{"formula": "Ba2TiSnO6", "sg": "Fm-3m", "case": "potassium incorporated on the barium sublattice (K_Ba)", "xc": "r2SCAN with HSE06 band edges", "remark": "further charges may be stable", "emission width at 300 K (electron capture at charge 0) [eV]": 0.55}
{"formula": "Ba2TmNbO6", "sg": "Fm-3m", "case": "Ba vacancy", "xc": "r2SCAN with HSE06 band edges", "remark": "further charges may be stable", "emission width at 300 K (electron capture at charge -1) [eV]": 0.66}
{"formula": "Ba4Hf3O10", "sg": "I4/mmm", "case": "vanadium incorporated on the hafnium sublattice, Wyckoff position 4e at (0, 0, 0.14)", "xc": "r2SCAN with HSE06 band edges", "emission width at 300 K (electron capture at charge +1) [eV]": 0.64}
{"formula": "Dy2OS2", "sg": "Pnma", "case": "dysprosium self-interstitial (Dy_i)", "xc": "r2SCAN with HSE06 band edges", "emission width at 300 K (hole capture at charge +2) [eV]": 0.40}
{"formula": "Li4Ca(BO3)2", "sg": "Pnnm", "case": "boron vacancy (V_B)", "xc": "r2SCAN with HSE06 band edges", "emission width at 300 K (hole capture at charge -2) [eV]": 0.86}
{"formula": "CdAlSbS", "sg": "R3m", "case": "Ni on Al's site", "xc": "r2SCAN+rVV10 with HSE06 band edges", "emission width at 300 K (hole capture at charge -1) [eV]": 0.22}
{"formula": "M-YTaO4", "sg": "C2/c", "case": "yttrium vacancy (V_Y)", "xc": "r2SCAN with HSE06 band edges", "emission width at 300 K (electron capture at charge -2) [eV]": 0.69}
{"formula": "Sr6CaHf(BO3)6", "sg": "R-3", "case": "beryllium incorporated on the boron sublattice (Be_B)", "xc": "r2SCAN with HSE06 band edges", "emission width at 300 K (electron capture at charge 0) [eV]": 0.80}